Task: estimate the r2SCAN+rVV10 result for GaSrCl [P-3m1].
Answer: depth of a free layer's highest filled level below the vacuum's 4.30 eV, step in the vacuum level across a free layer 0.00 eV, theoretical excess of a free layer's band gap over the crystal's 0.00 eV and net moment of a free layer 0 μB per nm²

Q: What does rev-vdW-DF2 give for Si2Te [Cmcm]?
A: The depth of a free layer's highest filled level below the vacuum's is 4.18 eV, the step in the vacuum level across a free layer is 0.00 eV, the theoretical excess of a free layer's band gap over the crystal's is 0.00 eV and the net moment of a free layer is 0 μB per nm².